Calculated properties

formula	space group	theory	unit cell volume (4 atoms) [Å³]
Cu	Fm-3m	PBEsol+SOC	45.33